KAlSi in P-6m2 | DFT (r2SCAN) | theoretical smallest direct gap: 0.850 eV
Pb2CdSSe2 in I4mm | hybrid DFT (HSE06) | theoretical smallest direct gap: 1.329 eV
hexagonal diamond Si, -1.2% biaxial strain in the (11-20) plane | HSEsol | theoretical smallest direct gap: 1.517 eV; vs observed: unstrained Si (Fd-3m): smallest direct gap 3.4 eV (298 K, at Γ)
zinc-blende CdS in F-43m, +1% biaxial strain in the (111) plane | TASK | theoretical smallest direct gap: 2.480 eV; vs observed: unstrained CdS (sphalerite, F-43m): band gap 2.42 eV (298 K)
CsHgAlCl6 in P312 | hybrid DFT (HSE06) | theoretical smallest direct gap: 4.179 eV | shear modulus (Hill average): 5.35 GPa | Young's modulus (Hill average): 14.55 GPa | elastic constant C11: 32.60 GPa | elastic constant C12: 21.19 GPa | elastic constant C13: 9.99 GPa
PbS2 in Pa-3 | hybrid DFT (HSE06) | theoretical smallest direct gap: 1.868 eV
Be4SO3 in Amm2, +2% biaxial strain in the (001) plane | optB86b-vdW | theoretical smallest direct gap: 3.129 eV
Zn2HgS3 in P1 | DD-r2SCANH | theoretical smallest direct gap: 2.148 eV